First-principles data

Sc₄Ir₂ZnGa in R3̄m; DFT (r2SCAN); formation energy from the elements: -0.83 eV/atom
BiCuMnGeO6 in Pnma; r²SCAN+U; formation energy from the elements: -1.56 eV/atom
CaGa₂Te₄ in P4̄2m; hybrid DFT (HSE06) (remark: doubtful: it includes the strain energy of another functional's geometry); formation energy from the elements: -0.71 eV/atom
γ-Ti₃O₅; r²SCAN+U; formation energy from the elements: -3.21 eV/atom; vs experiment: Ti3O5 (C2/m): formation enthalpy = -2443 kJ/mol (298 K)
SmCu₂Ge₂ in I4/mmm; DFT (r2SCAN); formation energy from the elements: -0.58 eV/atom
HfTa₂O₇ in Pnna; DFT (r2SCAN); formation energy from the elements: -3.27 eV/atom
Ir6CdAl5 in Cmmm; hybrid DFT (HSE06) (remark: doubtful: it includes the strain energy of another functional's geometry); formation energy from the elements: -0.95 eV/atom
ordered BaYAs₀.₅P₀.₅ in Imma; hybrid DFT (HSE06); formation energy from the elements: -0.99 eV/atom
Cs2TaCl6 in P-3m1; DFT (r2SCAN); formation energy from the elements: -1.91 eV/atom; vs experiment: Cs2TaCl6 (Fm-3m): formation enthalpy = -1711 kJ/mol, or -1.97 eV/atom (single crystal, 298 K)
Cs₂HgBr₃Cl in Cm; MACE-MPA-0 (machine-learned potential); formation energy from the elements: -1.41 eV/atom
Lu3TlC in Pm-3m; PET-MAD-S 1.6 (machine-learned potential); formation energy from the elements: -0.65 eV/atom
LiMgSeI in R3m; r²SCAN+rVV10; formation energy from the elements: -1.36 eV/atom
CdSnO₃ in R3c; DFT-PBEsol; formation energy from the elements: -1.48 eV/atom
NdRu₃B₂ in P6/mmm; DFT (r2SCAN); formation energy from the elements: -0.45 eV/atom
Zn6S2Se3Te in P3m1; r²SCAN+rVV10; formation energy from the elements: -0.80 eV/atom
BaSr₂Ca₂Si₂N₆ in C2/c; DFT (r2SCAN); formation energy from the elements: -1.25 eV/atom